BaInGaF6 (P3m1) by r²SCAN => isochoric specific heat at 298 K 0.456 J/(g K)
NiAuZn6 (C2/m) by r²SCAN => width of hyperbolic range 0.00 eV, mean interband ε2 from 800 to 2500 nm 35
orthorhombic BaZnTe₂O₇ (Ama2), at 300 K by r²SCAN => cubic forces at classical thermal displacements percent of harmonic 14, four phonon percent of heat carrying phonons scattering 9, tunnelling percent of conductivity 11
orthorhombic Rb₂SnBi (Pbcm) by r²SCAN+rVV10 => electrons per atom (filled shells, Bi 6s) 1.8, band centre from the Fermi level (filled shells, Bi 6s) -10.99 eV, electrons per atom (filled shells, Bi 6p) 4.0, band centre from the Fermi level (filled shells, Bi 6p) -2.19 eV
Fe6NiGe (C2/m) by r²SCAN (remark: metallic, and in good metals electrons carry most of the heat) => bulk over shear modulus 3.49, longitudinal sound speed 5.28 km/s, transverse sound speed 2.40 km/s, mean sound speed 2.71 km/s, Debye temperature 353 K, minimum lattice thermal conductivity 1.1 W/(m K)
R-Nb₂O₅ by r²SCAN => nearest neighbours (Nb–O) 1.77 Å
tetragonal Pd₂PtAu₉ (P4/mmm) by r²SCAN => absorption of a small sphere in water (400 to 700 nm) 19 μm²/μm³, absorption of a small sphere in water (700 to 1350 nm) 5.5 μm²/μm³
orthorhombic ScAsSe (Pnma) by r²SCAN => electron density of states mass 0.50 m_e, effective density of conduction states at 300 K 8.9e+18 per cm³, distance to the next conduction band 0.63 eV, hole mass 0.40 m_e, hole density of states mass 1.0 m_e, effective density of valence states at 300 K 2.5e+19 per cm³
monoclinic Zr₂Nb₄Au₃C₃ (C2/c) by r²SCAN => plasma frequency 2.96 eV, rms Fermi velocity 3.05 ×10⁵ m/s, resistivity times mean free path 18.8 ×10⁻¹⁶ Ω m², lowest plasma frequency 2.31 eV, highest plasma frequency 3.37 eV, resistivity times mean free path along best axis 15.2 ×10⁻¹⁶ Ω m²
rhombohedral Mo₆Ru₇ (R3̄m), on the lattice of Mo6Co7 by r²SCAN => theoretical band gap 0.00 eV
orthorhombic CaZn₆Ga₆ (Immm) by r²SCAN => wavelength (dip in reflectance) 490 nm, reflectance (dip in reflectance) 78 %
hexagonal Zr₂Al₃C₄ (P6₃/mmc), no spin by r²SCAN => volume 12.0 Å³/atom
orthorhombic TaCoNiRh (Pmmm) by r²SCAN with spin–orbit coupling => spin magnetisation 0.19 T
orthorhombic Nb₄MoRh₅ (Pmmm) by r²SCAN => reflectance (450 nm) 64 %, reflectance (550 nm) 64 %, reflectance (633 nm) 62 %, reflectance (650 nm) 62 %
orthorhombic In₄P₃Sb (Amm2), +0.75% biaxial strain in the (100) plane by PET-MAD-S 1.6 (machine-learned potential) => energy relative to the unstrained cell 1.061 meV/atom, mean in-plane stress, positive in tension 0.796 GPa
triclinic Tb₆OsI₁₀ (P1̄) by r²SCAN+rVV10 => vibrational free energy (50 K) 15 meV/atom, vibrational free energy (100 K) 6 meV/atom, vibrational free energy (200 K) -28 meV/atom, vibrational free energy (298 K) -73 meV/atom, vibrational free energy (600 K) -257 meV/atom, vibrational free energy (1000 K) -560 meV/atom
trigonal Ba₃ScTe₂O₉ (P3̄m1) by r²SCAN => permittivity at 633 nm (ε1) 4.8, permittivity at 633 nm (ε2) 1.3
monoclinic MgZnCd₂Te₂Se₂ (Cm) by PBEsol+D3(BJ) => mean electron effective mass 0.09 m_e
BaSrCa2O8 (C2/m) by GGA-PBEsol => mean electronic relative permittivity 3.610, long-wavelength refractive index (mean over directions) 1.900
ScMgAg2 (P4/mmm) by r²SCAN => nearest neighbours (Mg–Ag) 2.91 Å, nearest neighbours (Sc–Ag) 2.93 Å
Ge7Si9 (P3m1) by PET-OMat-S (machine-learned potential) => formation energy 0.03 eV/atom
cubic RuCu₃Al₈ (Pm3̄m), neutral missing Al atom, 24-atom cell, from the pure elements by r²SCAN => formation energy 2.32 eV
monoclinic K₂BaThTe₄ (P2/m) by r²SCAN+rVV10 => mean Bader basin volume (K) 23.2 Å³, mean Bader basin volume (Ba) 28.8 Å³, mean Bader basin volume (Th) 24.8 Å³, mean Bader basin volume (Te) 55.1 Å³
Bi2Si3O9 (P63/m), Sm on Bi's site by r²SCAN with HSE06 band edges => zero phonon line (electron capture at charge +1) 4.58 eV, relaxation energy (electron capture at charge +1) 1.30 eV, mean phonon energy (electron capture at charge +1) 66 meV, lower bound on the Huang Rhys factor (electron capture at charge +1) 19.9, classical barrier to nonradiative capture (electron capture at charge +1) 2.06 eV, emission peak if radiative (electron capture at charge +1) 3.28 eV
Y2ScPt6Pd3 (C2/m), +1.5% biaxial strain in the (010) plane by HISS => density of states within about 0.4 eV of the Fermi level 0.381 states/eV per atom, energy relative to the unstrained cell 7.639 meV/atom, mean in-plane stress, positive in tension 4.830 GPa
trigonal AcMgAgP₂ (P3m1) by r²SCAN => shear modulus 42.5 GPa, Young's modulus 106 GPa, Poisson ratio 0.25, density 5.96 g/cm³, hydrostatic bulk modulus 71.8 GPa, universal anisotropy index 0.12
C54-TiSi₂(010)//Si(001) interface, N on Si site, 1.35×10¹⁴ per cm² by r²SCAN (remark: another sort of site lies lower; a nearly equal site gives another shift; the contact is strongly strained; an idealized interface; this method failed its lab check) => segregation energy (from the interior of Si) -2.18 eV, segregation energy (from the interior of C54-TiSi2) -2.51 eV, partition energy (inside C54-TiSi2 less inside Si) 0.33 eV
orthorhombic Li₄CaZn (Cmmm), (110) face by RPBE (remark: on the LiCa side of (110), with the saddle 0.33 eV below the gas) => barrier to splitting gaseous N2 in RPBE 0.00 eV
cubic In₃S₄ (Fd3̄m) by r²SCAN => least plasma energy over polarisations 3.54 eV, ratio of the second-greatest to the greatest of the three principal plasma energies 1, share of sunlight that a flat surface absorbs 64 %, transmittance of daylight through a film 10 nm thick 90 %, plasmonic quality −ε1/ε2 at 633 nm 0.00, reflectance at 633 nm 10 %
Mn2PS6 (P-31m) by r²SCAN+rVV10 => mean electron effective mass 1.10 m_e
α-quartz SiO2 (P3221), C on Si's site next to C on Si's site by HSE => binding energy (positive if they attract) (C_Si(0) + C_Si(+1) → C_Si–C_Si(+1)) 1.13 eV
monoclinic Cu₂VO₃(AsO₄) (Cm) by r²SCAN (remark: without LO-TO splitting) => highest zone-center phonon frequency 963 cm-1